DFT results

When rhombohedral SnCd₄SeTe₄ [R3m, no. 160] is calculated with PET-OMAD-S (machine-learned potential), the volume of the unit cell (hexagonal axes, 30 atoms) is 800.3 Å³.
When monoclinic Ra₂Ba₂O(O₂)₃ [P2/m, no. 10] is calculated with r²SCAN+rVV10, the unit cell volume (11 atoms) is 199.5 Å³.
When orthorhombic strontium iron tantalum oxide (SrFe₂Ta₂O₉) [Cmc2₁, no. 36] is calculated with PBE+U, the unit cell volume (56 atoms) is 831.6 Å³.
When rhombohedral YSF [R3̄m, no. 166] is calculated with r2SCAN, the unit cell volume (hexagonal axes, 18 atoms) is 351.8 Å³.
We ran PBE on monoclinic ZrGeSi₂O₈ [Pm, no. 6] and found that its volume of the unit cell is 116.2 Å³ and its number of formula units Z is 1.
We ran r2SCAN on triclinic Zr₁₂Au₄C₉Bi₆ [P1, no. 1] and found that its volume of the unit cell is 597.1 Å³ and its number of formula units Z is 1.
When trigonal intermetallic NiPt [P3m1, no. 156] is calculated with r2SCAN, the unit cell volume is 80.20 Å³, the number of atoms in the cell is 6 and the volume per atom is 13.37 Å³.
We ran r2SCAN on orthorhombic intermetallic ZnIn₆Ga [Amm2, no. 38] and found that its volume of the unit cell is 383.8 Å³, its number of formula units Z is 2 and its volume per atom is 23.99 Å³.